Computed values

compound, space group, theory, result
Co2PtCu2, Immm, DFT (r2SCAN), volume of the conventional unit cell 121.4 Å³; number of formula units Z 2
zinc-blende MgSe, F-43m, r2SCAN+D4, volume of the conventional unit cell (Z = 4) 207.5 Å³; volume per atom 25.94 Å³
NiRhCu2ZnAl3, R3m, DFT (r2SCAN), volume of the conventional unit cell (hexagonal axes) 303.1 Å³; number of atoms in the cell 24
ScNi2GaAl4, I4/mmm, DFT (r2SCAN), volume of the conventional unit cell 231.8 Å³; number of formula units Z 2
Mg11Ni24VO36, Cmmm, r2SCANh, volume of the conventional unit cell 1309 Å³; number of atoms in the cell 144; volume per atom 9.090 Å³
TaFeB4, P6/mmm, DFT (r2SCAN), volume of the conventional unit cell (Z = 1) 51.30 Å³; volume per atom 8.550 Å³
NaRhS2, R-3m, DFT (LDA), "volume of the conventional unit cell (hexagonal axes, Z = 3) 202.0 Å³"
BaCaF4, R-3m, PET-MAD-S 1.6 (machine-learned potential), volume of the conventional unit cell (hexagonal axes) 598.5 Å³; number of formula units Z 6